## LaO (space group Fddd)
r²SCAN+rVV10 results
constant-volume heat capacity (Cv, 50 K): 12.4 J/(mol K)
constant-volume heat capacity (Cv, 100 K): 25.4 J/(mol K)
constant-volume heat capacity (Cv, 200 K): 39.4 J/(mol K)
constant-volume heat capacity (Cv, 298 K): 44.4 J/(mol K)
constant-volume heat capacity (Cv, 600 K): 48.4 J/(mol K)
constant-volume heat capacity (Cv, 1000 K): 49.4 J/(mol K)

## IMoS (space group F-43m)
DFT (r2SCAN) results
constant-volume heat capacity (Cv, 50 K): 19.5 J/(mol K)
constant-volume heat capacity (Cv, 100 K): 39.6 J/(mol K)
constant-volume heat capacity (Cv, 200 K): 59.7 J/(mol K)
constant-volume heat capacity (Cv, 298 K): 66.9 J/(mol K)
constant-volume heat capacity (Cv, 600 K): 72.6 J/(mol K)
constant-volume heat capacity (Cv, 1000 K): 74.1 J/(mol K)

## Sr4LaO(BO3)3 (space group Cm)
DFT (r2SCAN) results
constant-volume heat capacity (Cv, 50 K): 72 J/(mol K)
constant-volume heat capacity (Cv, 100 K): 167 J/(mol K)
constant-volume heat capacity (Cv, 200 K): 266 J/(mol K)
constant-volume heat capacity (Cv, 298 K): 320 J/(mol K)
constant-volume heat capacity (Cv, 600 K): 396 J/(mol K)
constant-volume heat capacity (Cv, 1000 K): 427 J/(mol K)

## AsCuFeO<sub>6</sub> (space group C2/c)
r²SCAN+U results
constant-volume heat capacity (Cv, 50 K): 15.3 J/(mol K)
constant-volume heat capacity (Cv, 100 K): 51.3 J/(mol K)
constant-volume heat capacity (Cv, 200 K): 117.9 J/(mol K)
constant-volume heat capacity (Cv, 298 K): 159.3 J/(mol K)
constant-volume heat capacity (Cv, 600 K): 204.3 J/(mol K)
constant-volume heat capacity (Cv, 1000 K): 216.9 J/(mol K)

## AgCu<sub>2</sub>MnSe<sub>4</sub> (space group I-42m)
DFT (r2SCAN) results
constant-volume heat capacity (Cv, 50 K): 82.4 J/(mol K)
constant-volume heat capacity (Cv, 100 K): 142.4 J/(mol K)
constant-volume heat capacity (Cv, 200 K): 180.8 J/(mol K)
constant-volume heat capacity (Cv, 298 K): 190.4 J/(mol K)
constant-volume heat capacity (Cv, 600 K): 197.6 J/(mol K)
constant-volume heat capacity (Cv, 1000 K): 198.4 J/(mol K)

## BaF<sub>6</sub>SnZn (space group P3)
DFT (r2SCAN) results
constant-volume heat capacity (Cv, 50 K): 61.2 J/(mol K)
constant-volume heat capacity (Cv, 100 K): 123.3 J/(mol K)
constant-volume heat capacity (Cv, 200 K): 182.7 J/(mol K)
constant-volume heat capacity (Cv, 298 K): 203.4 J/(mol K)
constant-volume heat capacity (Cv, 600 K): 218.7 J/(mol K)
constant-volume heat capacity (Cv, 1000 K): 222.3 J/(mol K)

## CsErS<sub>2</sub> (space group R-3m)
r²SCAN+rVV10 results
constant-volume heat capacity (Cv, 50 K): 36.4 J/(mol K)
constant-volume heat capacity (Cv, 100 K): 66.0 J/(mol K)
constant-volume heat capacity (Cv, 200 K): 88.0 J/(mol K)
constant-volume heat capacity (Cv, 298 K): 94.0 J/(mol K)
constant-volume heat capacity (Cv, 600 K): 98.4 J/(mol K)
constant-volume heat capacity (Cv, 1000 K): 99.2 J/(mol K)

## TaFeSi (space group Pnma)
DFT (r2SCAN) results
constant-volume heat capacity (Cv, 50 K): 13.5 J/(mol K)
constant-volume heat capacity (Cv, 100 K): 34.8 J/(mol K)
constant-volume heat capacity (Cv, 200 K): 57.0 J/(mol K)
constant-volume heat capacity (Cv, 298 K): 65.4 J/(mol K)
constant-volume heat capacity (Cv, 600 K): 72.3 J/(mol K)
constant-volume heat capacity (Cv, 1000 K): 73.8 J/(mol K)